In₃GaO₆ (space group Cmc2₁), n-type carriers
functional: r2SCAN + SOC
Seebeck coefficient at 300 K (doping 1e+18 per cm³): -286 μV/K
Seebeck coefficient at 300 K (doping 1e+19 per cm³): -116 μV/K
Seebeck coefficient at 300 K (doping 1e+20 per cm³): -30 μV/K

SrSnSiO₅ (space group C2/c), positive charge carriers (holes)
functional: r2SCAN + SOC
Seebeck coefficient at 300 K (doping 1e+18 per cm³): 697 μV/K
Seebeck coefficient at 300 K (doping 1e+19 per cm³): 498 μV/K
Seebeck coefficient at 300 K (doping 1e+20 per cm³): 300 μV/K
Seebeck coefficient at 300 K (doping 1e+21 per cm³): 106 μV/K

pseudowollastonite-type barium germanate (space group C2/c), positive charge carriers (holes)
functional: r2SCAN + SOC
remark: The holes are so heavy that they may hop rather than move in bands, which the calculation assumes
Seebeck coefficient at 300 K (doping 1e+18 per cm³): 748 μV/K
Seebeck coefficient at 300 K (doping 1e+19 per cm³): 550 μV/K
Seebeck coefficient at 300 K (doping 1e+20 per cm³): 352 μV/K
Seebeck coefficient at 300 K (doping 1e+21 per cm³): 157 μV/K

majindeite (Mg₂Mo₃O₈), positive charge carriers (holes)
functional: HSE06 + SOC
remark: The holes are so heavy that they may hop rather than move in bands, which the calculation assumes
Seebeck coefficient at 300 K (doping 1e+18 per cm³): 815 μV/K
Seebeck coefficient at 300 K (doping 1e+19 per cm³): 616 μV/K
Seebeck coefficient at 300 K (doping 1e+20 per cm³): 418 μV/K
Seebeck coefficient at 300 K (doping 1e+21 per cm³): 221 μV/K

C₆H₃CsN₂O₆ (space group P1̄), positive charge carriers (holes)
functional: HSE06 + SOC
remark: The holes are so heavy that they may hop rather than move in bands, which the calculation assumes
Seebeck coefficient at 300 K (doping 1e+18 per cm³): 682 μV/K
Seebeck coefficient at 300 K (doping 1e+19 per cm³): 483 μV/K
Seebeck coefficient at 300 K (doping 1e+20 per cm³): 286 μV/K
Seebeck coefficient at 300 K (doping 1e+21 per cm³): 95 μV/K

BiAl2Se4 (space group P4/nnc), electrons
functional: r2SCAN + SOC
Seebeck coefficient at 300 K (doping 1e+18 per cm³): -664 μV/K
Seebeck coefficient at 300 K (doping 1e+19 per cm³): -466 μV/K
Seebeck coefficient at 300 K (doping 1e+20 per cm³): -266 μV/K
Seebeck coefficient at 300 K (doping 1e+21 per cm³): -63 μV/K

Zr₃Ni₄Ge₄ (space group Immm), n-type carriers
functional: HSE06 + SOC
Seebeck coefficient at 300 K (doping 1e+18 per cm³): 10 μV/K
Seebeck coefficient at 300 K (doping 1e+19 per cm³): 10 μV/K
Seebeck coefficient at 300 K (doping 1e+20 per cm³): 9 μV/K
Seebeck coefficient at 300 K (doping 1e+21 per cm³): -1 μV/K

Ba₂Cu₃P₄ (space group Ibam), positive charge carriers (holes)
functional: r2SCAN + SOC
remark: The undoped crystal's own electrons and holes change the coefficient by 10 μV/K or more up to 10²¹ per cm³ at 300 K, up to 10²¹ at 600 K and up to 10²¹ at 900 K, and the second set's often at heavier doping and lower temperature too. Those values, of which some even have their sign reversed, hang on the overlap, and on giving electrons and holes the same relaxation time. r2SCAN can close a real gap. HSE06 gives these bands no gap
Seebeck coefficient at 300 K (doping 1e+18 per cm³): 1 μV/K
Seebeck coefficient at 300 K (doping 1e+19 per cm³): 1 μV/K
Seebeck coefficient at 300 K (doping 1e+20 per cm³): 0 μV/K
Seebeck coefficient at 300 K (doping 1e+21 per cm³): -11 μV/K